Calculated properties

At the r2SCAN meta-GGA level, S4 V3 (#176) shows a V root mean square displacement (1D RMSD) at 298 K of 0.082 Å and a S root mean square displacement (1D RMSD) at 298 K of 0.079 Å.
At the r2SCAN+rVV10 level, C8H20Cu3N2O14P4 (#2) shows a N root mean square displacement (1D RMSD) at 298 K of 0.137 Å, a H root mean square displacement (1D RMSD) at 298 K of 0.206 Å, a Cu root mean square displacement (1D RMSD) at 298 K of 0.103 Å, a C root mean square displacement (1D RMSD) at 298 K of 0.138 Å, a P root mean square displacement (1D RMSD) at 298 K of 0.098 Å and an O root mean square displacement (1D RMSD) at 298 K of 0.121 Å.
According to r2SCAN meta-GGA, K1 P1 Zn1 (#194) has a K root mean square displacement (1D RMSD) at 298 K of 0.130 Å, a Zn root mean square displacement (1D RMSD) at 298 K of 0.098 Å and a P root mean square displacement (1D RMSD) at 298 K of 0.105 Å.
According to r2SCAN meta-GGA, Cs1 F2 O2 P1 (#62) has a Cs root mean square displacement (1D RMSD) at 298 K of 0.172 Å, a P root mean square displacement (1D RMSD) at 298 K of 0.169 Å, an O root mean square displacement (1D RMSD) at 298 K of 0.209 Å and a F root mean square displacement (1D RMSD) at 298 K of 0.270 Å.